HSE06+BSE gives HfPtSi (F-43m) a 589 nm refractive index with excitonic contributions included of 4.536.

r²SCAN+rVV10 predicts that BiMnSe3 (P21/m) (at 300 K) (remark: metallic, and in good metals electrons carry most of the heat; the lattice part leaves out scattering by electrons, so may be too high) has a lattice thermal conductivity of 0.71 W/mK, a κL (isotopically pure) of 0.71 W/mK, a lattice thermal conductivity of a polycrystal with 100 nm grains of 0.63 W/mK, a lattice contribution to the thermal diffusivity of 0.45 mm²/s, a heat capacity at constant volume (Cv) of 1.59 MJ/(m³ K) and a mode-heat-capacity-weighted average anharmonic linewidth as a percentage of frequency of 7.8.

PET-OMat-S (machine-learned potential) predicts that Mg4PbP2Bi2 (P4/mmm) has a lowest zone-center optical phonon frequency (negative if imaginary) of -58.30 cm-1.

r²SCAN+rVV10 predicts that RbHgPdBr5 (C2/c, monoclinic) has a V/N of 32.5 Å³/atom.

r²SCAN predicts that Ba2PbO3 (P2_1/c, monoclinic) has a V/N of 21.0 Å³/atom.

r²SCAN predicts that scheelite ThGeO4 has an elastic stiffness C16 of 27.2 GPa.

GGA-PBEsol predicts that In2O3 (C2/m, monoclinic) has a lowest zone-center optical phonon frequency (negative if imaginary) of 63.58 cm-1.

r²SCAN gives BaAl2O4 (P6_322, hexagonal) a CBM effective mass of 0.47 m₀.